DFT (r2SCAN) gives ZrAsO$_{4}$ (Cm, #8) a powder d$_{eff}$ of 3.77 pm/V, a largest second-harmonic generation d coefficient for all-parallel polarisations of 8.27 pm/V and a nonlinear optical Miller delta δ$_{M}$ of 0.194 pm/V.

DFT (r2SCAN) gives Ga$_{7}$InN$_{8}$ (Cm, #8) a powder d$_{eff}$ of 2.11 pm/V, a largest second-harmonic generation d coefficient for all-parallel polarisations of 3.05 pm/V and a nonlinear optical Miller delta δ$_{M}$ of 0.020 pm/V.

DFT (r2SCAN) gives SbSeS5 (P1) a powder d$_{eff}$ of 27.4 pm/V, a largest second-harmonic generation d coefficient for all-parallel polarisations of 60.9 pm/V and a nonlinear optical Miller delta δ$_{M}$ of 0.253 pm/V.

DFT (r2SCAN) predicts that La3Ga5ZrO14 (P321) has a powder d$_{eff}$ of 1.42 pm/V, a largest second-harmonic generation d coefficient for all-parallel polarisations of 2.05 pm/V and a nonlinear optical Miller delta δ$_{M}$ of 0.060 pm/V.